First-principles data

According to r2SCAN+rVV10, C14H12O2 (P-1) has a calculated band gap of 3.4 eV.

According to PBEsol, ordered PbSe0.5Te0.5 (R-3m) ((0001) biaxial strain, ε = +1.5%) has a lowest optical phonon at the zone centre (negative if imaginary) of 30.23 cm⁻¹.

At the r²SCAN level, ordered Ga0.875Al0.125 (Fm-3m) shows a mean Bader charge (Ga) of -0.09 e and a mean Bader charge (Al) of 0.64 e.

At the r²SCAN level, Rb3MnSc2S6 (C2/m) shows a net moment of 0.0 μB per atom.